## rhombohedral Ge2BiSbTe5 [R3m, No. 160]
rev-vdW-DF2 results
cell volume (hexagonal axes, 27 atoms): 845.2 Å³

## L21 ZrNi2Ga
PET-OMat-S (machine-learned potential) results
volume of the conventional unit cell: 227.6 Å³
number of atoms in the cell: 16